r2SCAN meta-GGA run on Sc8P3NS3 in R-3m, No. 166 finished: elastic tensor component C11 = 187 GPa, elastic tensor component C12 = 48.1 GPa, elastic tensor component C13 = 59.2 GPa, elastic tensor component C33 = 161 GPa, elastic tensor component C44 = 80.0 GPa, elastic tensor component C14 = -18.8 GPa